First-principles data

Crystal; Space group; Method; Result
lithium barium protactinium sulfide LiBa₄Pa₃S₁₂; Im3̄m; r²SCAN+rVV10; "mean Bader basin volume (Li) 3.7 Å³; mean Bader basin volume (Ba) 29.9 Å³; mean Bader basin volume (Pa) 17.6 Å³; mean Bader basin volume (S) 31.5 Å³"
Rb2NaInSb2; Ibam; r²SCAN+rVV10; "mean Bader basin volume (Rb) 32.6 Å³; mean Bader basin volume (Na) 10.7 Å³; mean Bader basin volume (In) 25.7 Å³; mean Bader basin volume (Sb) 56.9 Å³"
C₁₅H₁₃FN₂O; P2₁; r²SCAN+rVV10; "mean Bader basin volume (C) 10.1 Å³; mean Bader basin volume (H) 6.0 Å³; mean Bader basin volume (O) 16.7 Å³; mean Bader basin volume (N) 15.2 Å³; mean Bader basin volume (F) 16.6 Å³"
barium strontium arsenide BaSr₂As₄; Fdd2; r²SCAN+rVV10; "mean Bader basin volume (Ba) 27.7 Å³; mean Bader basin volume (Sr) 20.5 Å³; mean Bader basin volume (As) 35.0 Å³"
ScHfAg intermetallic; C2/m; r2SCAN meta-GGA; "mean Bader basin volume (Sc) 12.6 Å³; mean Bader basin volume (Hf) 25.0 Å³; mean Bader basin volume (Ag) 24.8 Å³"
silver nickel fluoride AgNiF₃; Cmcm; r²SCAN+U; "mean Bader basin volume (Ag) 16.9 Å³; mean Bader basin volume (Ni) 8.6 Å³; mean Bader basin volume (F) 11.6 Å³"
tantalum nickel arsenide TaNiAs₂; Pnma; r2SCAN meta-GGA; "mean Bader basin volume (Ta) 13.8 Å³; mean Bader basin volume (Ni) 11.5 Å³; mean Bader basin volume (As) 18.1 Å³"
U₃Au₃Sn₄ intermetallic; I4̄3d; r2SCAN meta-GGA; "mean Bader basin volume (U) 23.0 Å³; mean Bader basin volume (Au) 25.1 Å³; mean Bader basin volume (Sn) 26.2 Å³"
barium cobalt neptunium oxide BaCoNpO₆; P312; r²SCAN+U; "mean Bader basin volume (Ba) 26.1 Å³; mean Bader basin volume (Co) 7.3 Å³; mean Bader basin volume (Np) 13.4 Å³; mean Bader basin volume (O) 14.9 Å³"
C₁₀H₆Cl₆CoN₂; P4̄b2; r²SCAN+rVV10; "mean Bader basin volume (Co) 10.1 Å³; mean Bader basin volume (C) 9.3 Å³; mean Bader basin volume (N) 12.3 Å³; mean Bader basin volume (H) 5.3 Å³; mean Bader basin volume (Cl) 28.6 Å³"
Ti₃NiPd₃ intermetallic; C2/m; r2SCAN meta-GGA; "mean Bader basin volume (Ti) 10.7 Å³; mean Bader basin volume (Ni) 14.4 Å³; mean Bader basin volume (Pd) 19.6 Å³"
chromium rhodium arsenide CrRhAs₂; Pmn2₁; r2SCAN meta-GGA; "mean Bader basin volume (Cr) 10.6 Å³; mean Bader basin volume (Rh) 16.1 Å³; mean Bader basin volume (As) 18.2 Å³"
Ti₃MoIn₂ intermetallic; Cmmm; r2SCAN meta-GGA; "mean Bader basin volume (Ti) 12.1 Å³; mean Bader basin volume (Mo) 22.9 Å³; mean Bader basin volume (In) 23.8 Å³"
VSbO₂F₆; P1̄; r²SCAN+rVV10; "mean Bader basin volume (V) 6.6 Å³; mean Bader basin volume (Sb) 8.4 Å³; mean Bader basin volume (O) 14.0 Å³; mean Bader basin volume (F) 14.2 Å³"
TiCuZn₂ intermetallic; P4/mmm; r2SCAN meta-GGA; "mean Bader basin volume (Ti) 12.1 Å³; mean Bader basin volume (Cu) 12.9 Å³; mean Bader basin volume (Zn) 15.3 Å³"
Tl₂VBr₄F₂; I4/mmm; r²SCAN+U+rVV10; "mean Bader basin volume (Tl) 29.6 Å³; mean Bader basin volume (V) 8.3 Å³; mean Bader basin volume (Br) 33.2 Å³; mean Bader basin volume (F) 16.4 Å³"
Ca2FeMoO6; P21/c; r²SCAN+U; "mean Bader basin volume (Ca) 11.3 Å³; mean Bader basin volume (Fe) 9.0 Å³; mean Bader basin volume (Mo) 8.3 Å³; mean Bader basin volume (O) 12.8 Å³"
SrYAgS3; P21/m; r2SCAN meta-GGA; "mean Bader basin volume (Ag) 18.4 Å³; mean Bader basin volume (Sr) 19.2 Å³; mean Bader basin volume (Y) 14.4 Å³; mean Bader basin volume (S) 30.2 Å³"
MoCr₄Pt intermetallic; F4̄3m; r2SCAN meta-GGA; "mean Bader basin volume (Mo) 15.1 Å³; mean Bader basin volume (Cr) 10.5 Å³; mean Bader basin volume (Pt) 19.3 Å³"
Cs₂PdI₂Cl₄; I4/mmm; r²SCAN+rVV10; "mean Bader basin volume (Cs) 37.3 Å³; mean Bader basin volume (Pd) 15.4 Å³; mean Bader basin volume (I) 40.2 Å³; mean Bader basin volume (Cl) 29.4 Å³"
Mn2Rh5GeB2; P4/mbm; r2SCAN meta-GGA; "mean Bader basin volume (Mn) 10.8 Å³; mean Bader basin volume (Rh) 15.5 Å³; mean Bader basin volume (Ge) 12.3 Å³; mean Bader basin volume (B) 6.9 Å³"
scandium germanide Sc₃Ge₂; P4/mbm; r2SCAN meta-GGA; "mean Bader basin volume (Sc) 14.2 Å³; mean Bader basin volume (Ge) 28.8 Å³"
Mn₃RhPd₁₂ intermetallic; P4/mmm; r2SCAN meta-GGA; "mean Bader basin volume (Mn) 10.8 Å³; mean Bader basin volume (Rh) 14.8 Å³; mean Bader basin volume (Pd) 15.8 Å³"
LaAg₂ intermetallic; P6/mmm; r2SCAN meta-GGA; "mean Bader basin volume (La) 23.7 Å³; mean Bader basin volume (Ag) 25.3 Å³"
LaCu₉Zn₂ intermetallic; I4₁/amd; r2SCAN meta-GGA; "mean Bader basin volume (La) 20.7 Å³; mean Bader basin volume (Cu) 13.5 Å³; mean Bader basin volume (Zn) 12.7 Å³"
Y₅As₄P; I4/m; r2SCAN meta-GGA; "mean Bader basin volume (Y) 15.5 Å³; mean Bader basin volume (As) 33.5 Å³; mean Bader basin volume (P) 32.1 Å³"
ScNiGa intermetallic; Pnma; r2SCAN meta-GGA; "mean Bader basin volume (Sc) 11.1 Å³; mean Bader basin volume (Ni) 17.8 Å³; mean Bader basin volume (Ga) 17.7 Å³"
tetragonal pentaerythritol (C₅H₁₂O₄); -; r²SCAN+rVV10; "mean Bader basin volume (C) 6.7 Å³; mean Bader basin volume (H) 4.6 Å³; mean Bader basin volume (O) 15.3 Å³"
potassium cadmium zirconium selenide K₂CdZrSe₄; P2/m; r²SCAN+rVV10; "mean Bader basin volume (K) 21.0 Å³; mean Bader basin volume (Cd) 18.1 Å³; mean Bader basin volume (Zr) 13.8 Å³; mean Bader basin volume (Se) 35.0 Å³"
rubidium manganate; Pnma; r²SCAN+U; "mean Bader basin volume (Rb) 25.2 Å³; mean Bader basin volume (Mn) 7.3 Å³; mean Bader basin volume (O) 17.7 Å³"
La₄Pt₂Au₅ intermetallic; P2/m; r2SCAN meta-GGA; "mean Bader basin volume (La) 21.3 Å³; mean Bader basin volume (Pt) 24.4 Å³; mean Bader basin volume (Au) 27.6 Å³"
silver copper tin fluoride AgCu₂SnF₈; C2/m; r²SCAN+U; "mean Bader basin volume (Ag) 20.5 Å³; mean Bader basin volume (Cu) 11.9 Å³; mean Bader basin volume (Sn) 9.4 Å³; mean Bader basin volume (F) 14.4 Å³"